formula	space group	theory	mh at 6° to the (100) plane normal [m₀]	mh* along b [m₀]	hole effective mass mh* at 6° from [001] [m₀]
BeGaF5	C2/c	r²SCAN	3.8	6.2	15